First-principles data

When the Re₃Zr/HfO₂ interface is calculated with DFT (r2SCAN) (remark: a learned potential made the glass), the separated-electrode WF is 3.55 eV and the unrelaxed work of adhesion is 3.18 J/m^2.
When crystalline MoWN2 on amorphous ZrO2 with 7 O/nm² between them is calculated with DFT (r2SCAN) (remark: a learned potential made the glass), the separated-electrode WF is 5.144 eV.
We ran DFT (r2SCAN) on the Sc₃Pt/ZrO₂ interface (remark: a learned potential made the glass) and found that its separated-electrode WF is 3.18 eV and its unrelaxed work of adhesion is 4.36 J/m^2.